Simulation summary

Q: What does r2SCAN+rVV10 give for C4H12B10O4 (space group No. 2)?
A: The cell volume (Z = 1) is 274.5 Å³.